First-principles data

Ba3N8O6P6 [P-3]
functional: DFT-r2SCAN
average on-site IFC (Ba): 93 N/m
average on-site IFC (P): 839 N/m
average on-site IFC (O): 315 N/m
average on-site IFC (N): 461 N/m

AuO2Sc [R-3m]
functional: DFT-r2SCAN
average on-site IFC (Au): 167 N/m
average on-site IFC (Sc): 223 N/m
average on-site IFC (O): 203 N/m